First-principles data

Crystal, Space group, Theory, Result
MgCd7O8, P3m1, r2SCAN meta-GGA, conventional cell volume (16 atoms) 250.1 Å³
SrZnSn, P63/mmc, PET-OMat-S (machine-learned potential), volume of the conventional unit cell 170.8 Å³; number of atoms in the cell 6
RbKBi2O4, C2, HSE06 hybrid DFT, cell volume V 336.4 Å³; number of formula units Z 2; volume per atom 21.03 Å³
NaAlH4, Cmcm, r2SCAN meta-GGA, cell volume V 314.3 Å³; number of formula units Z 4
wurtzite CdS, P63mc, MACE-MPA-0+D3(BJ) (machine-learned potential), unit cell volume (Z = 2) 101.3 Å³; volume per atom 25.33 Å³
MgCu2-type Ni2Y, -, r2SCAN meta-GGA, cell volume V (24 atoms) 361.8 Å³
V2Nb4C3, P-3m1, r2SCAN meta-GGA, volume of the conventional unit cell (Z = 1) 117.5 Å³; volume per atom 13.06 Å³
Ca6AlSnO2, Fm-3m, PET-OMat-S (machine-learned potential), conventional cell volume (Z = 4) 910.6 Å³
Li4GeSiS6, Cm, PET-OMat-S (machine-learned potential), unit-cell volume 488.8 Å³; number of formula units Z 2
ReSTe, F-43m, SevenNet-l3i5+D3(BJ) (machine-learned potential), unit cell volume (48 atoms) 1000 Å³
ThCr2Si2-type BaCu2S2, -, AM05, unit cell volume 183.7 Å³; number of atoms in the cell 10; volume per atom 18.37 Å³
CsAg3S2, P-3m1, r2SCAN meta-GGA, unit-cell volume (Z = 1) 188.5 Å³; volume per atom 31.42 Å³
Cu3Se2, P-421m, DFT (PBEsol), volume of the conventional unit cell 169.6 Å³; number of formula units Z 2
Na2InNbO4, I-42m, r²SCAN+D3(BJ), conventional cell volume (Z = 2) 256.1 Å³
Li2Ga3AlIn2, Immm, r2SCAN meta-GGA, volume of the unit cell 298.9 Å³; number of formula units Z 2
Mg4Hf3N7, R3, r2SCAN meta-GGA, cell volume (hexagonal axes) 465.4 Å³; number of atoms in the cell 42